SrYO4B (space group Pnma), free carriers (electrons)
functional: HSE06 + SOC
highest power factor over relaxation time (300 K): 3.1 ×10¹⁰ W/(m K² s)
highest power factor over relaxation time (600 K): 8.9 ×10¹⁰ W/(m K² s)
highest power factor over relaxation time (900 K): 17 ×10¹⁰ W/(m K² s)

Mg(IO3)2 (magnesium iodate) (space group P2_1), valence-band holes
functional: r2SCAN + SOC
remark: The holes are so heavy that they may hop rather than move in bands, which the calculation assumes
highest power factor over relaxation time (300 K): 9.2 ×10¹⁰ W/(m K² s)
highest power factor over relaxation time (600 K): 14 ×10¹⁰ W/(m K² s)
highest power factor over relaxation time (900 K): 15 ×10¹⁰ W/(m K² s)

TiBi2O5 (space group Cmc2_1), free carriers (electrons)
functional: HSE06 + SOC
highest power factor over relaxation time (300 K): 3.5 ×10¹⁰ W/(m K² s)
highest power factor over relaxation time (600 K): 9.1 ×10¹⁰ W/(m K² s)
highest power factor over relaxation time (900 K): 14 ×10¹⁰ W/(m K² s)

Be4Te3Se (space group P-4m2), electrons
functional: r2SCAN + SOC
highest power factor over relaxation time (300 K): 6.7 ×10¹⁰ W/(m K² s)
highest power factor over relaxation time (600 K): 22 ×10¹⁰ W/(m K² s)
highest power factor over relaxation time (900 K): 44 ×10¹⁰ W/(m K² s)

Zn2Si2AsP3 (space group C2), holes
functional: r2SCAN + SOC
highest power factor over relaxation time (300 K): 14 ×10¹⁰ W/(m K² s)
highest power factor over relaxation time (600 K): 46 ×10¹⁰ W/(m K² s)
highest power factor over relaxation time (900 K): 82 ×10¹⁰ W/(m K² s)

Bi2Sr2Ba2S (space group I4/mmm), valence-band holes
functional: r2SCAN + SOC
remark: The undoped crystal's own electrons and holes change the coefficient by 10 μV/K or more up to 10¹⁸ per cm³ at 600 K and up to 10¹⁹ at 900 K, and the second set's often at heavier doping and lower temperature too. Those values hang on the gap, and on giving electrons and holes the same relaxation time. r2SCAN usually makes a gap too narrow
highest power factor over relaxation time (300 K): 6.4 ×10¹⁰ W/(m K² s)
highest power factor over relaxation time (600 K): 13 ×10¹⁰ W/(m K² s)
highest power factor over relaxation time (900 K): 18 ×10¹⁰ W/(m K² s)

Cu2SmLiP2 (space group P-3m1), free carriers (electrons)
functional: r2SCAN + SOC
remark: The undoped crystal's own electrons and holes change the coefficient by 10 μV/K or more up to 10²⁰ per cm³ at 300 K, up to 10²¹ at 600 K and up to 10²¹ at 900 K, and the second set's often at heavier doping and lower temperature too. Those values hang on the overlap, and on giving electrons and holes the same relaxation time. r2SCAN can close a real gap. In the DFT code and without spin-orbit coupling, HSE06 gives these bands no gap
highest power factor over relaxation time (300 K): 0.96 ×10¹⁰ W/(m K² s)
highest power factor over relaxation time (600 K): 3.9 ×10¹⁰ W/(m K² s)
highest power factor over relaxation time (900 K): 8.2 ×10¹⁰ W/(m K² s)

GaBa2HP4O14 (space group P-1), valence-band holes
functional: HSE06 + SOC
highest power factor over relaxation time (300 K): 9.2 ×10¹⁰ W/(m K² s)
highest power factor over relaxation time (600 K): 11 ×10¹⁰ W/(m K² s)
highest power factor over relaxation time (900 K): 11 ×10¹⁰ W/(m K² s)

Sr5P3F (space group P6_3/mcm), valence-band holes
functional: HSE06 + SOC
highest power factor over relaxation time (300 K): 2.3 ×10¹⁰ W/(m K² s)
highest power factor over relaxation time (600 K): 6.2 ×10¹⁰ W/(m K² s)
highest power factor over relaxation time (900 K): 11 ×10¹⁰ W/(m K² s)

VTaO5 (space group Pnma), valence-band holes
functional: r2SCAN + SOC
highest power factor over relaxation time (300 K): 13 ×10¹⁰ W/(m K² s)
highest power factor over relaxation time (600 K): 20 ×10¹⁰ W/(m K² s)
highest power factor over relaxation time (900 K): 23 ×10¹⁰ W/(m K² s)

KHC3O2 (space group P2_1/c), valence-band holes
functional: r2SCAN + SOC
remark: The holes are so heavy that they may hop rather than move in bands, which the calculation assumes
highest power factor over relaxation time (300 K): 4.2 ×10¹⁰ W/(m K² s)
highest power factor over relaxation time (600 K): 3.1 ×10¹⁰ W/(m K² s)
highest power factor over relaxation time (900 K): 2.3 ×10¹⁰ W/(m K² s)

beta-KSiH3 (space group Pnma), holes
functional: HSE06 + SOC
highest power factor over relaxation time (300 K): 13 ×10¹⁰ W/(m K² s)
highest power factor over relaxation time (600 K): 26 ×10¹⁰ W/(m K² s)
highest power factor over relaxation time (900 K): 34 ×10¹⁰ W/(m K² s)

ordered Hf0.25Ti0.75O2 (space group P-1), valence-band holes
functional: r2SCAN + SOC
highest power factor over relaxation time (300 K): 16 ×10¹⁰ W/(m K² s)
highest power factor over relaxation time (600 K): 32 ×10¹⁰ W/(m K² s)
highest power factor over relaxation time (900 K): 40 ×10¹⁰ W/(m K² s)

YSrSi4N7 (space group P6_3mc), free carriers (electrons)
functional: r2SCAN + SOC
highest power factor over relaxation time (300 K): 5.7 ×10¹⁰ W/(m K² s)
highest power factor over relaxation time (600 K): 19 ×10¹⁰ W/(m K² s)
highest power factor over relaxation time (900 K): 38 ×10¹⁰ W/(m K² s)

Ta2LaSrO3N3 (space group P1), free carriers (electrons)
functional: HSE06 + SOC
highest power factor over relaxation time (with a coefficient of at least 100 microvolt per K, 300 K): 5.2 ×10¹⁰ W/(m K² s)
highest power factor over relaxation time (with a coefficient of at least 100 microvolt per K, 600 K): 20 ×10¹⁰ W/(m K² s)

pyrargyrite silver thioantimonite, valence-band holes
functional: HSE06 + SOC
highest power factor over relaxation time (300 K): 3.0 ×10¹⁰ W/(m K² s)
highest power factor over relaxation time (600 K): 8.2 ×10¹⁰ W/(m K² s)
highest power factor over relaxation time (900 K): 14 ×10¹⁰ W/(m K² s)

PtZnBa3O6 (space group R-3c), valence-band holes
functional: r2SCAN + SOC
highest power factor over relaxation time (300 K): 12 ×10¹⁰ W/(m K² s)
highest power factor over relaxation time (600 K): 12 ×10¹⁰ W/(m K² s)
highest power factor over relaxation time (900 K): 11 ×10¹⁰ W/(m K² s)

Cu2AgPSe4 (space group I-42m), free carriers (electrons)
functional: HSE06 + SOC
highest power factor over relaxation time (300 K): 4.7 ×10¹⁰ W/(m K² s)
highest power factor over relaxation time (600 K): 15 ×10¹⁰ W/(m K² s)
highest power factor over relaxation time (900 K): 28 ×10¹⁰ W/(m K² s)

GaAs (gallium arsenide) (space group P4_2/mnm), free carriers (electrons)
functional: HSE06 + SOC
highest power factor over relaxation time (with a coefficient of at least 100 microvolt per K, 300 K): 4.2 ×10¹⁰ W/(m K² s)
highest power factor over relaxation time (with a coefficient of at least 100 microvolt per K, 600 K): 15 ×10¹⁰ W/(m K² s)
highest power factor over relaxation time (with a coefficient of at least 100 microvolt per K, 900 K): 70 ×10¹⁰ W/(m K² s)

AgAs2 (space group P2_1/c), free carriers (electrons)
functional: HSE06 + SOC
highest power factor over relaxation time (with a coefficient of at least 100 microvolt per K, 300 K): 20 ×10¹⁰ W/(m K² s)

Ca3AlN3 (space group P21/c), electrons
functional: HSE06 + SOC
highest power factor over relaxation time (300 K): 7.7 ×10¹⁰ W/(m K² s)
highest power factor over relaxation time (900 K): 20 ×10¹⁰ W/(m K² s)

ZnC4N2H4I2 (space group P2_1/m), free carriers (electrons)
functional: HSE06 + SOC
highest power factor over relaxation time (300 K): 8.8 ×10¹⁰ W/(m K² s)
highest power factor over relaxation time (600 K): 12 ×10¹⁰ W/(m K² s)
highest power factor over relaxation time (900 K): 12 ×10¹⁰ W/(m K² s)

ZnBeSe2 (space group Pmn21), holes
functional: r2SCAN + SOC
highest power factor over relaxation time (300 K): 4.3 ×10¹⁰ W/(m K² s)
highest power factor over relaxation time (600 K): 14 ×10¹⁰ W/(m K² s)
highest power factor over relaxation time (900 K): 26 ×10¹⁰ W/(m K² s)

W2GaLiO8 (space group P2/c), valence-band holes
functional: r2SCAN + SOC
remark: The holes are so heavy that they may hop rather than move in bands, which the calculation assumes
highest power factor over relaxation time (300 K): 17 ×10¹⁰ W/(m K² s)
highest power factor over relaxation time (900 K): 19 ×10¹⁰ W/(m K² s)